r2SCAN gives CsNiH$_3$ [P6$_3$/mmc, #194] an energy above hull (E$_{hull}$) of 0.0 meV/atom, an atomization energy per atom of 2.73 eV per atom and a crystal density of 4.17 g cm⁻³.

r2SCAN+U predicts that Sr$_2$CoGaO$_5$ [Cmc2$_1$, #36] has an energy above hull (E$_{hull}$) of 70 meV/atom and a crystal density of 5.45 g cm⁻³.

r2SCAN+U gives Li$_5$FeF$_8$ [Cmmm, #65] an energy above hull (E$_{hull}$) of 47 meV/atom and a crystal density of 2.91 g cm⁻³.

r2SCAN predicts that TlCr$_3$Se$_5$ [C2/m, #12] has an energy above hull (E$_{hull}$) of 0.0 meV/atom, an atomization energy per atom of 3.61 eV per atom, a crystal density of 6.24 g cm⁻³ and an energy of formation including the spin-orbit interaction of -0.790 eV per atom.

r2SCAN+rVV10 gives KAg$_3$TiS$_4$ [P$\bar{4}$3m, #215] an energy above hull (E$_{hull}$) of 9 meV/atom, an atomization energy per atom of 3.92 eV per atom and a crystal density of 3.91 g cm⁻³.

r2SCAN gives Cs$_2$K$_2$B$_{10}$O$_{17}$ [C2/c, #15] an energy above hull (E$_{hull}$) of 1 meV/atom, an atomization energy per atom of 6.24 eV per atom and a crystal density of 2.89 g cm⁻³.

r2SCAN+U predicts that Ba$_2$CoTiO$_6$ [C2/m, #12] has an energy above hull (E$_{hull}$) of 38 meV/atom and a crystal density of 5.95 g cm⁻³.

r2SCAN+rVV10 predicts that KHg$_2$ScCl$_8$ [P$\bar{1}$, #2] has an energy above hull (E$_{hull}$) of 54 meV/atom, an atomization energy per atom of 3.03 eV per atom, a crystal density of 3.90 g cm⁻³ and an energy of formation including the spin-orbit interaction of -1.600 eV per atom.

r2SCAN predicts that SrBiCuS$_3$ [Pnma, #62] has an energy above hull (E$_{hull}$) of 0.0 meV/atom, an atomization energy per atom of 3.87 eV per atom, a crystal density of 5.62 g cm⁻³ and an energy of formation including the spin-orbit interaction of -1.015 eV per atom.

r2SCAN+rVV10 predicts that NaCuZrCl$_6$ [P$\bar{3}$1c, #163] has an energy above hull (E$_{hull}$) of 30 meV/atom, an atomization energy per atom of 3.93 eV per atom and a crystal density of 3.07 g cm⁻³.

r2SCAN+rVV10 predicts that KGaTe$_3$ [P1, #1] has an energy above hull (E$_{hull}$) of 48 meV/atom, an atomization energy per atom of 2.92 eV per atom, a crystal density of 4.33 g cm⁻³ and an energy of formation including the spin-orbit interaction of -0.618 eV per atom.

r2SCAN+U gives CuFe$_2$O$_4$ [P4$_1$22, #91] an energy above hull (E$_{hull}$) of 32 meV/atom and a crystal density of 5.37 g cm⁻³. Measurements on CuFe2O4 (phase not stated) find a density of 5.42 g/cm³ (X-ray density).

r2SCAN+rVV10 predicts that TlAuPuSe$_3$ [Cmcm, #63] has an energy above hull (E$_{hull}$) of 16 meV/atom, an atomization energy per atom of 3.96 eV per atom, a crystal density of 9.30 g cm⁻³ and an energy of formation including the spin-orbit interaction of -0.938 eV per atom.

r2SCAN+rVV10 predicts that CsRu(NH$_3$)$_6$(ClO$_4$)$_2$Cl$_2$ [R$\bar{3}$, #148] has an energy above hull (E$_{hull}$) of 403 meV/atom, an atomization energy per atom of 3.34 eV per atom and a crystal density of 2.44 g cm⁻³.

r2SCAN predicts that K$_2$CuF$_8$ [C2/m, #12] has an energy above hull (E$_{hull}$) of 46 meV/atom, an atomization energy per atom of 2.92 eV per atom and a crystal density of 2.88 g cm⁻³.

r2SCAN predicts that PdPtF$_6$ [R$\bar{3}$, #148] has an energy above hull (E$_{hull}$) of 0.0 meV/atom, an atomization energy per atom of 3.41 eV per atom, a crystal density of 6.58 g cm⁻³ and an energy of formation including the spin-orbit interaction of -1.542 eV per atom.

r2SCAN predicts that RbCu$_3$Sc$_2$S$_5$ [Cmcm, #63] has an energy above hull (E$_{hull}$) of 0.0 meV/atom, an atomization energy per atom of 4.57 eV per atom and a crystal density of 4.25 g cm⁻³.

r2SCAN+U predicts that Tl$_2$PuO$_2$Cl$_4$ [C2/m, #12] has an energy above hull (E$_{hull}$) of 106 meV/atom and a crystal density of 5.85 g cm⁻³.

r2SCAN+rVV10 gives Rb$_2$PbGe$_2$S$_6$ [C2/c, #15] an energy above hull (E$_{hull}$) of 0.0 meV/atom, an atomization energy per atom of 3.73 eV per atom, a crystal density of 3.86 g cm⁻³ and an energy of formation including the spin-orbit interaction of -0.861 eV per atom.

r2SCAN gives NaTl$_3$Be$_2$F$_8$ [P$\bar{3}$m1, #164] an energy above hull (E$_{hull}$) of 0.0 meV/atom, an atomization energy per atom of 4.36 eV per atom, a crystal density of 6.32 g cm⁻³ and an energy of formation including the spin-orbit interaction of -2.753 eV per atom.

r2SCAN gives Ba$_2$MgGe$_2$O$_7$ [P$\bar{4}$2$_1$m, #113] an energy above hull (E$_{hull}$) of 0.0 meV/atom, an atomization energy per atom of 5.39 eV per atom and a crystal density of 4.72 g cm⁻³.

r2SCAN+rVV10 predicts that Sr$_2$CuO$_2$ICl [I4mm, #107] has an energy above hull (E$_{hull}$) of 9 meV/atom, an atomization energy per atom of 4.58 eV per atom, a crystal density of 5.10 g cm⁻³ and an energy of formation including the spin-orbit interaction of -2.218 eV per atom.

r2SCAN gives Li$_2$TmScSe$_4$ [P2/m, #10] (remark: 4f levels left out) an energy above hull (E$_{hull}$) of 5 meV/atom and a crystal density of 5.24 g cm⁻³.

r2SCAN+rVV10 predicts that NaSnAsSe3 [P21/m] has an energy above hull (E$_{hull}$) of 64 meV/atom, an atomization energy per atom of 3.17 eV per atom, a crystal density of 5.08 g cm⁻³ and an energy of formation including the spin-orbit interaction of -0.538 eV per atom.